Computed values

Zr4P3S (space group R-3m)
functional: r2SCAN meta-GGA
computed energy gap: 0.00 eV

Cr2MoVN4 (space group P-6m2), -0.75% biaxial strain in the (0001) plane
functional: HSE06 hybrid DFT
computed energy gap: 0.00 eV